Within r2SCAN+rVV10, SnCdSbP (space group Cc) is found to have an atomic volume of 29.4 Å3/atom. Within v2-sregTM, NiAs-type scandium monotelluride is found to have a density of states N(E) averaged over approximately E$_F$ ± 0.2 eV of 0.817 states/eV per atom. Free carriers (electrons) in Pd$_2$Sb (space group Cmc2$_1$) was studied in r2SCAN + SOC (remark: The undoped crystal's own electrons and holes change the coefficient by 10 μV/K or more up to 10²¹ per cm³ at 300 K, up to 10²¹ at 600 K and up to 10²¹ at 900 K, and the second set's often at heavier doping and lower temperature too. Those values, of which some even have their sign reversed, hang on the overlap, and on giving electrons and holes the same relaxation time. HSE06 gives these bands no gap), where its S at carrier concentration 1e+18 cm⁻³ and T = 900 K equals 7 μV/K, its S at carrier concentration 1e+19 cm⁻³ and T = 900 K equals 7 μV/K, its S at carrier concentration 1e+20 cm⁻³ and T = 900 K equals 7 μV/K and its S at carrier concentration 1e+21 cm⁻³ and T = 900 K equals 4 μV/K. GaPd$_2$Dy$_2$ (space group C2/c) was studied in r2SCAN with the coupling to phonons, where its γ (r2SCAN) equals 9.26 mJ/(mol K²). Within LDA, AlB$_5$P$_5$As (space group Pm) is found to have a density of states N(E) averaged over approximately E$_F$ ± 0.4 eV of 0.066 states/eV per atom. Within HSE06, SnCd$_3$K$_2$P$_4$ (space group Cm) is found to have a calculated E$_g$^dir of 0.14 eV, a calculated electronic band gap E$_g$ with SOC included of 0.14 eV and a calculated min. direct gap (incl. SOC) of 0.14 eV. a (0001)-oriented rhombohedral sodium hexafluoroarsenate surface (space group R$\bar{3}$) (terminated by a half-occupied layer of Na, with 3 F beneath, from the bulk band edges) was studied in HSE06, where its surface electron affinity equals 3.48 eV. Within r2SCAN + SOC, Mn$_3$CoN$_4$ (space group I$\bar{4}$2m) is found to have a total spin magnetisation (μ₀M_spin) of 1.07 T.